Computed values

We ran r2SCAN+rVV10 on the YPt$_{3}$(100) [Pm$\bar{3}$m]/Cu$_{3}$TaTe$_{4}$(100) [P$\bar{4}$3m] interface and found that its smallest cross-interface atomic separation is 2.63 angstrom and its dipole-induced potential shift at the interface is 0.983 eV.
We ran r2SCAN+rVV10 on the Co$_{2}$MnSi(110) [Fm$\bar{3}$m]/TiNb$_{3}$O$_{6}$(10$\bar{1}$1) [R$\bar{3}$] interface and found that its smallest cross-interface atomic separation is 1.97 angstrom and its dipole-induced potential shift at the interface is 0.447 eV.
We ran r2SCAN+rVV10 on the WSi$_{2}$(001) [I4/mmm]/CdZnTe$_{2}$(001) [P$\bar{4}$m2] [zincblende (100)] interface and found that its smallest cross-interface atomic separation is 2.59 angstrom and its dipole-induced potential shift at the interface is 0.29 eV.
When the Ca(110) [Fm$\bar{3}$m]/YScO$_{3}$(100) [Pnma] interface is calculated with r2SCAN+rVV10, the smallest cross-interface atomic separation is 2.18 angstrom and the dipole-induced potential shift at the interface is 0.449 eV.
When Fm-3m TiN(100) on F-43m InAs(100) is calculated with r2SCAN+rVV10, the smallest cross-interface atomic separation is 2.32 angstrom and the dipole-induced potential shift at the interface is -1.23 eV.
We ran r2SCAN+rVV10 on Amm2 KNbO3(100) on Fd-3m C(100) and found that its smallest cross-interface atomic separation is 1.23 angstrom.
When the Fe(110) [Im$\bar{3}$m]/Si$_{3}$N$_{4}$(10$\bar{1}$0) [P31c] interface is calculated with r2SCAN+rVV10, the smallest cross-interface atomic separation is 1.96 angstrom and the dipole-induced potential shift at the interface is -0.91 eV.
When the HfMo$_{2}$(110) [Fd$\bar{3}$m]/CuInS$_{2}$(110) [I$\bar{4}$2d] interface is calculated with r2SCAN+rVV10, the smallest cross-interface atomic separation is 2.33 angstrom and the dipole-induced potential shift at the interface is -0.69 eV.
We ran r2SCAN+rVV10 on the Re(0001) [P6$_{3}$/mmc]/HfSe$_{3}$(001) [P2$_{1}$/m] interface and found that its smallest cross-interface atomic separation is 2.54 angstrom and its dipole-induced potential shift at the interface is 0.16 eV.
When the MoO$_{2}$(001) [P4$_{2}$/mnm]/PtS(101) [P4$_{2}$/mmc] interface is calculated with r2SCAN+rVV10, the smallest cross-interface atomic separation is 2.53 angstrom and the dipole-induced potential shift at the interface is -0.98 eV.
When the MoO$_{2}$(10$\bar{1}$) [P2$_{1}$/c]/PbSe(110) [Fm$\bar{3}$m] interface is calculated with r2SCAN+rVV10, the smallest cross-interface atomic separation is 2.29 angstrom.
We ran r2SCAN+rVV10 on the Mo$_{3}$Te$_{4}$(11$\bar{2}$0) [R$\bar{3}$]/AlInP$_{2}$(100) [P$\bar{4}$m2] [zincblende (110)] interface and found that its smallest cross-interface atomic separation is 2.46 angstrom and its dipole-induced potential shift at the interface is 0.275 eV.
When P4/nmm ZrSiSe(001) on Fddd Sc2S3(001) is calculated with r2SCAN+rVV10, the smallest cross-interface atomic separation is 3.16 angstrom and the dipole-induced potential shift at the interface is -0.15 eV.
We ran r2SCAN+rVV10 on the Mg(0001) [P6$_{3}$/mmc]/MgB$_{9}$N(0001) [R$\bar{3}$m] interface and found that its smallest cross-interface atomic separation is 2.39 angstrom and its dipole-induced potential shift at the interface is -0.365 eV.
We ran r2SCAN+rVV10 on the Na(100) [Im$\bar{3}$m]/KH(100) [Fm$\bar{3}$m] interface and found that its smallest cross-interface atomic separation is 2.44 angstrom and its dipole-induced potential shift at the interface is 1.71 eV.
We ran r2SCAN+rVV10 on the Au(100) [Fm$\bar{3}$m]/Y$_{2}$Si$_{2}$O$_{7}$(110) [C2/m] interface and found that its smallest cross-interface atomic separation is 2.31 angstrom and its dipole-induced potential shift at the interface is 0.679 eV.
We ran r2SCAN+rVV10 on the YSb(100) [Fm$\bar{3}$m]/In$_{4}$Se$_{3}$(010) [Pnnm] interface and found that its smallest cross-interface atomic separation is 2.97 angstrom and its dipole-induced potential shift at the interface is -0.398 eV.
When the Co$_{2}$AlSi$_{2}$(01$\bar{1}$1) [P$\bar{3}$m1]/Ba$_{2}$In$_{2}$O$_{5}$(100) [Ima2] interface is calculated with r2SCAN+rVV10, the smallest cross-interface atomic separation is 1.61 angstrom.
We ran r2SCAN+rVV10 on the NbAs$_{2}$(001) [C2/m]/Li$_{2}$Se(110) [Fm$\bar{3}$m] interface and found that its smallest cross-interface atomic separation is 2.61 angstrom and its dipole-induced potential shift at the interface is 0.654 eV.
We ran r2SCAN+rVV10 on the Cu$_{3}$Sn(001) [Pmmn]/NbP(001) [I4$_{1}$md] interface and found that its smallest cross-interface atomic separation is 2.52 angstrom.
When Pm-3m TaIr3(110) on P-4m2 AlGaAs2(100) [zincblende (110)] is calculated with r2SCAN+rVV10, the smallest cross-interface atomic separation is 2.31 angstrom and the dipole-induced potential shift at the interface is -0.0340 eV.
We ran r2SCAN+rVV10 on the Na$_{2}$PtO$_{2}$(001) [Immm]/Ag$_{2}$O(100) [Pn$\bar{3}$m] interface and found that its smallest cross-interface atomic separation is 2.21 angstrom and its dipole-induced potential shift at the interface is -1.42 eV.
When Fddd TiSi2(001) on P63mc CdS(0001)A is calculated with r2SCAN+rVV10, the smallest cross-interface atomic separation is 2.20 angstrom and the dipole-induced potential shift at the interface is -1.13 eV.
We ran r2SCAN+rVV10 on the TmTl(100) [Pm$\bar{3}$m]/SnSb$_{2}$Te$_{4}$(0001) [R$\bar{3}$m] interface, coincidence cell 2 and found that its smallest cross-interface atomic separation is 2.91 angstrom and its dipole-induced potential shift at the interface is -1.18 eV.